DFT results

SevenNet-l3i5 (machine-learned potential) gives tetragonal VCoB2 (space group I-4m2, #119) a unit cell volume of 135.6 Å³ and a number of formula units Z of 4.
DFT-r2SCAN gives monoclinic Rb3ReN3 (space group C2/m, #12) a unit cell volume (28 atoms) of 612.4 Å³ and a volume per atom of 21.87 Å³.
PET-MAD-S 1.6 (machine-learned potential) predicts that triclinic ZnSnGePBi (space group P1, #1) has a unit cell volume of 124.7 Å³, a number of formula units Z of 1 and a volume per atom of 24.95 Å³.
DFT-r2SCAN predicts that Be6Nb2VN9 (space group P1) has a unit cell volume of 167.9 Å³ and a number of formula units Z of 1.